Computed values

hexagonal Ba1 Hf1 Se3 (P6$_{3}$/mmc) | r2SCAN+U | conventional cell volume: 864.0 Å³ | number of formula units Z: 6
rhombohedral Ca4 O12 Sn3 Ti1 (R$\bar{3}$) | MS2 | unit-cell volume (hexagonal axes): 1580 Å³ | number of formula units Z: 6
rhombohedral Cl3 Cs2 Ge1 I3 (R3m) | DFT (PBEsol) | unit cell volume (hexagonal axes): 987.6 Å³ | number of formula units Z: 3
monoclinic Cd4 Hg1 S2 Te3 (Cm) | MACE-MPA-0 (machine-learned potential) | cell volume V: 645.6 Å³ | number of formula units Z: 2
rhombohedral sodium metaphosphate (R3m) | optB88-vdW | cell volume V (hexagonal axes): 206.7 Å³ | number of formula units Z: 3 | volume per atom: 13.78 Å³
wurtzite magnesium telluride | DFT (PBEsol) | unit cell volume (4 atoms): 134.2 Å³
α-bismuth oxide | r2SCAN meta-GGA | cell volume (20 atoms): 324.6 Å³ | volume per atom: 16.23 Å³
CoSn3 (Cmce) | r2SCAN meta-GGA | unit cell volume (Z = 8): 675.8 Å³